First-principles data

We ran r2SCAN on Li2SrGeO4 (lithium strontium germanate) (space group I-42m, no. 121) and found that its net magnetic moment is 0.00 μB per formula unit.